DFT results

Sr2LaWO6 (strontium lanthanum tungsten oxide) (P-1) by r2SCAN+U => band gap pressure coefficient -25.8 meV/GPa, theoretical volume deformation potential of the band gap a_V 3.33 eV, theoretical change in the smallest direct energy gap per unit volumetric strain 2.38 eV, normalized volume derivative of the magnetic moment, (V/M)(dM/dV) 0.23, K 129 GPa
PrH2(111) (Fm-3m) on a ScAlN2(010) (Pmc21) [wurtzite (10-10)] substrate by r2SCAN+rVV10 (remark: this method failed a lab check: work of separation) => work per unit area to separate the interface into two free surfaces 1.29 J m⁻²
Ia-3 Dy2O3(110) on Pnma ScAlO3(001) by r2SCAN+rVV10 => work per unit area to separate the interface into two free surfaces 2.03 J m⁻², minimum interfacial distance 2.00 Å, interfacial dipole energy -1.51 eV
YPd2Zn9 (I41/amd) by r²SCAN (remark: metallic, and in good metals electrons carry most of the heat) => B/G 3.76, longitudinal acoustic velocity 4.32 km/s, transverse sound velocity 1.91 km/s, average acoustic velocity 2.16 km/s, characteristic Debye temperature Θ 258 K, amorphous limit of the lattice thermal conductivity 0.73 W/mK
Cs2PbCe2Se6 (cesium lead cerium selenide) (C2/m) by r2SCAN+rVV10 => energy offset between the first and second valence bands 0.30 eV
Ho2RhSi3 (holmium rhodium silicide) (P63/mmc) by r²SCAN => D(E_F) 0.25 per eV per atom
Cl2Cs2I4Re (C2/m) by r2SCAN+rVV10 => energy above hull (E_hull) 22 meV/atom, cohesive energy per atom 3.15 eV atom⁻¹, theoretical density 5.01 g/cc, formation energy per atom including spin-orbit coupling -1.133 eV atom⁻¹
Ta4Nb3W3 intermetallic (Amm2) by PET-MAD-S 1.6 (machine-learned potential) => volume 17.4 A^3/atom
Bi2Se3O10(110) (C2/c) on a ThO2(111) (Fm-3m) substrate by r2SCAN+rVV10 => work per unit area to separate the interface into two free surfaces 0.55 J m⁻², minimum interfacial distance 2.11 Å, interfacial dipole energy 0.62 eV
Cs2MnVSe4 (cesium manganese vanadium selenide) (Fddd) by r2SCAN+rVV10 shifted to the HSE06 gap => refractive index n (λ → ∞) 2.18, high-frequency dielectric constant ε_∞ 4.77, refractive index n (λ = 589 nm) 2.62, long-wavelength Δn 0.316, birefringence (λ = 589 nm) 1.102, direct absorption onset at α = 1 μm⁻¹ 2.18 eV
chalcopyrite MgP2Sn, ε_[110] = +3.6%, uniaxial by r2SCAN+D3(BJ)-ATM => ε(0) 10.7
Cl2H8N4Zn (C2/m) by r2SCAN+rVV10 => energy above hull (E_hull) 150 meV/atom, cohesive energy per atom 3.30 eV atom⁻¹, theoretical density 2.42 g/cc
NaCaVF6 (sodium calcium vanadium fluoride) (P42nm) by r2SCAN+U => magnetic moment per atom 0.22 μB/atom
Pm-3m TbHg(100) on Pna21 BiInO3(110) by r2SCAN+rVV10 with HSE06 band edges (remark: this method failed a lab check: a barrier's change between two metals on one substrate; 4f levels left out) => barrier height Φ_Bn 1.60 eV, barrier height Φ_Bp 2.24 eV
Ba2CuO8P2 (C2/m) by r²SCAN => Ba a-axis RMS displacement at 298 K 0.088 Å, Ba rms displacement from equilibrium along b, ⟨u_b²⟩^(1/2), at 298 K 0.093 Å, u_rms of Ba along c at 298 K 0.095 Å, Cu a-axis RMS displacement at 298 K 0.087 Å, Cu rms displacement from equilibrium along b, ⟨u_b²⟩^(1/2), at 298 K 0.072 Å, u_rms of Cu along c at 298 K 0.099 Å
Cu2ZnO4 (copper zinc oxide) (Fd-3m), (111) surface, outermost layer half a layer of Cu, subsurface O, from the bulk band edges by r²SCAN => surface electron affinity 5.99 eV
MoO9P3 (Cc) by HSE06 => theoretical E_gap 4.03 eV
ZnGeN2 (P21/c), at 300 K by r²SCAN => frequency ω at which the normalized cumulative κ_L of 100 nm grains reaches 50% 97 cm-1, frequency ω at which the normalized cumulative κ_L of 100 nm grains reaches 90% 203 cm-1
Pd2AuInSn intermetallic (P3m1) by MACE-MPA-0 (machine-learned potential) => lowest zone-center optical phonon frequency (negative if imaginary) 49.32 cm-1
Cu4AgZn5 (P4/mmm) by r²SCAN => plasma energy ħω_p 8.82 eV, square root of the mean-square Fermi velocity 12.9 ×10⁵ m/s, ρλ 8.33 ×10⁻¹⁶ Ω m², minimum plasma energy ħω_p 8.14 eV, largest principal plasma frequency 9.14 eV, ρλ product along the best axis 7.65 ×10⁻¹⁶ Ω m²
CrO6SmTe (P-31c) by PBE0 => enthalpy of formation -2.23 eV atom⁻¹
film of Ba3W2O9(01-12) (R-3c) on Sr2GeSe4(010) (Ama2) by r2SCAN+rVV10 with HSE06 band edges => barrier height for holes going from the film to the substrate -2.55 eV, barrier height for electrons going from the substrate to the film -0.26 eV
Ta(110) surface (Im-3m) by RPBE => ΔE_H (RPBE) -0.86 eV, ΔE_N (RPBE) -2.32 eV, ΔE_H* − ΔE_N* (RPBE) 1.464 eV
Cu8As (I4/mmm) by r²SCAN => mean Bader effective charge Q_B of Cu 0.05 e, mean Bader effective charge Q_B of As -0.41 e
Ta2Co deposited on ZnTe(001) by r2SCAN with HSE06 band edges (remark: this method failed its lab check) => barrier height Φ_Bn 1.48 eV, barrier height Φ_Bp 0.47 eV
Y2Si (yttrium silicide) (Cmcm) by r²SCAN (remark: the crystal is unstable) => energy released on reaction with solid magnesium 0.95 eV per Mg atom
PdNi2In intermetallic (P4/mmm), biaxially strained by +2% in the (001) plane, cell otherwise fixed by r²SCAN => mean NN distance 2.717 Å, shortest In nearest-neighbour distance 2.717 Å, longest In bond length in the first coordination shell 2.773 Å
Fe2O3·2H2O (C2) by r2SCAN+U+rVV10 => enthalpy of formation -1.25 eV atom⁻¹
Ni2Sb (nickel antimonide) (P4/nmm) by r²SCAN => Fermi-level DOS projected onto Ni 3d orbitals (per eV per Ni atom) 0.73, Fermi-level DOS projected onto Sb 5s orbitals (per eV per Sb atom) 0.063, Fermi-level DOS projected onto Sb 5p orbitals (per eV per Sb atom) 0.39
HfTaB3 (hafnium tantalum boride) (Cmcm) by r²SCAN => zz component of the Hf electric-field-gradient tensor in its principal axis system 8.39 ×10²¹ V/m², EFG asymmetry (Hf) 0.07, magnitude of the Hf quadrupole coupling constant 684 MHz, highest NQR transition frequency for Hf 146 MHz, zz component of the Ta electric-field-gradient tensor in its principal axis system 12.3 ×10²¹ V/m², EFG asymmetry (Ta) 0.17
Sc3Ni4Si4 (Immm) by r²SCAN => μ_0M_s 0.031 T, spin polarization at the Fermi level 6 %
Ba5Sb3 (barium antimonide) (P63/mcm) by r2SCAN+rVV10 => elastic constant C11 67.6 GPa, elastic constant C12 20.5 GPa, elastic constant C13 15.6 GPa, elastic constant C33 34.7 GPa, elastic constant C44 8.9 GPa